1. NaV5Br12 (space group P1, No. 1): r2SCAN+U+rVV10 magnetisation 0.20 T
2. NiCo(TeO3)2 (space group C2, No. 5): r2SCAN+U magnetisation 0.081 T
3. Sr3SbO6 (space group R-3, No. 148): r2SCAN magnetisation 0.070 T, spin polarisation at Fermi level -100 %
4. HfRu2Zn (space group P4/mmm, No. 123): r2SCAN magnetisation 0.12 T, spin polarisation at Fermi level -36 %